Computed values

| crystal | space group | theory | bulk modulus [GPa] |
|---|---|---|---|
| La<sub>2</sub>Cu<sub>2</sub>O<sub>5</sub> | #2 | r2SCAN meta-GGA | 145 |